triclinic V3Se5 [P-1, No. 2]; r2SCAN+rVV10; volume of the unit cell (Z = 2): 320.5 Å³
cubic BiRhS [P213, No. 198]; r2SCAN+rVV10; volume of the unit cell (Z = 4): 233.4 Å³
tetragonal Pd2InAl [P4/mmm, No. 123]; TPSS; volume of the unit cell: 63.63 Å³; number of formula units Z: 1; volume per atom: 15.91 Å³
triclinic AlHF2 [P-1, No. 2]; r2SCAN+rVV10; volume of the unit cell (Z = 4): 157.6 Å³
orthorhombic IrNiGeSi [Pmn21, No. 31]; LDA; volume of the unit cell (Z = 2): 108.6 Å³; volume per atom: 13.57 Å³
tetragonal LaZrBi [P4/nmm, No. 129]; HSE06; volume of the unit cell: 175.3 Å³; number of atoms in the cell: 6; volume per atom: 29.21 Å³
tetragonal Ca5Au4Mg [P4/mmm, No. 123]; PBEsol; volume of the unit cell: 242.2 Å³; number of atoms in the cell: 10
monoclinic Ga5AlSb6 [Cm, No. 8]; PET-OMat-S (machine-learned potential); volume of the unit cell (24 atoms): 721.9 Å³; volume per atom: 30.08 Å³
trigonal InAl5As3P3 [P3m1, No. 156]; PBEsol; volume of the unit cell (12 atoms): 269.4 Å³
rhombohedral Li2CdSnGe2 [R3m, No. 160]; PBE; volume of the unit cell (hexagonal axes): 401.7 Å³; number of formula units Z: 3
Th2S3 [C2/m]; r2SCAN+rVV10; volume of the unit cell: 541.6 Å³; number of atoms in the cell: 20; volume per atom: 27.08 Å³
orthorhombic Ba3Pt4As4 [Immm, No. 71]; r²SCAN; volume of the unit cell: 526.2 Å³; number of formula units Z: 2
orthorhombic HfTi3N2 [Amm2, No. 38]; RPBE; volume of the unit cell: 162.2 Å³; number of formula units Z: 2
triclinic SnSeS [P1, No. 1]; LDA; volume of the unit cell (9 atoms): 207.9 Å³
CdS [R3m]; PBEsol; volume of the unit cell (hexagonal axes): 889.2 Å³; number of atoms in the cell: 36
MnCrTe4 [P2/m]; r2SCAN+rVV10; volume of the unit cell: 157.7 Å³; number of atoms in the cell: 6
monoclinic Nd5Mn2O12 [C2/m, No. 12]; r2SCAN+U; volume of the unit cell (Z = 2): 535.4 Å³; volume per atom: 14.09 Å³
RbMnFeS3 [C2/m]; r²SCAN; volume of the unit cell: 600.7 Å³; number of formula units Z: 4
VNbO4 [Cmmm]; CHGNet 0.3.0 (machine-learned potential); volume of the unit cell (Z = 2): 138.8 Å³
orthorhombic MgHg3Se2Te2 [Cmm2, No. 35]; vdW-DF3-opt1; volume of the unit cell: 504.3 Å³; number of formula units Z: 2
CaPtAl4Ge2 [R-3m]; PET-OMat-S (machine-learned potential); volume of the unit cell (hexagonal axes, Z = 3): 486.8 Å³
tetragonal PbCdO2 [P4mm, No. 99]; rev-vdW-DF2; volume of the unit cell (4 atoms): 71.33 Å³
rhombohedral WRuC [R3m, No. 160]; PBEsol; volume of the unit cell (hexagonal axes): 103.6 Å³; number of atoms in the cell: 9; volume per atom: 11.51 Å³
zinc-blende mercury selenide; PET-OMAD-S (machine-learned potential); volume of the unit cell: 230.7 Å³; number of formula units Z: 4
rhombohedral Ni3Si4 [R-3m, No. 166]; r²SCAN; volume of the unit cell (hexagonal axes, 21 atoms): 268.0 Å³
orthorhombic Pt2Co5Cu [Cmmm, No. 65]; PBEsol; volume of the unit cell (16 atoms): 188.9 Å³; volume per atom: 11.81 Å³
cubic MnNiS2 [Fd-3m, No. 227]; LDA; volume of the unit cell: 838.4 Å³; number of formula units Z: 16
Nb8Cu3NiAl12 [R-3m]; r²SCAN; volume of the unit cell (hexagonal axes, 72 atoms): 1079 Å³
monoclinic Al10As5P3Sb2 [Pm, No. 6]; PBEsol; volume of the unit cell: 369.4 Å³; number of formula units Z: 1; volume per atom: 18.47 Å³
hexagonal NbMo2CN2 [P-6m2, No. 187]; PBEsol; volume of the unit cell: 61.32 Å³; number of atoms in the cell: 6
tetragonal V2Ga4Ge [P4/mbm, No. 127]; r2SCAN+rVV10; volume of the unit cell: 213.2 Å³; number of formula units Z: 2; volume per atom: 15.23 Å³
orthorhombic RhPtGa [Pnma, No. 62]; r²SCAN; volume of the unit cell: 171.4 Å³; number of formula units Z: 4